| formula | symmetry | system | theory | bulk modulus [GPa] |
|---|---|---|---|---|
| fluorite-type LuH2 | Fm-3m | - | GGA-PBEsol | 99 |
| hexagonal scandium gold oxide (ScAuO2) | P63/mmc | - | GGA-PBEsol | 150 |
| Li2Ga2Se3S | Cm | - | GGA-PBEsol | 39 |
| Li3Sc3Nb2C4 | P-3m1 | - | r²SCAN | 61 |
| rhombohedral scandium titanium boride (ScTi2B6) | R-3m | - | PET-OMAD-S (machine-learned potential) | 203 |
| monoclinic RbOCN | Cm | - | r²SCAN+rVV10 | 20 |
| Ga2AlPSb2 | I-4m2 | - | GGA-PBEsol | 60 |
| RuPo2 | C2/m | - | r²SCAN+rVV10 | 74 |
| A15 Mo3Ge | Pm-3n | - | GGA-PBEsol | 259 |
| tetragonal calcium rhodium germanide (CaRh2Ge2) | I4/mmm | - | GGA-PBEsol | 117 |
| AlB2-type YB2 | P6/mmm | pressure: 12 GPa | PET-OMAD-S (machine-learned potential) | 195 |
| Li2PtGe | F-43m | - | r²SCAN | 99 |